DFT results

Within r²SCAN, ZnSe3O9 [Cc] is found to have an E_f of -0.73 eV per atom.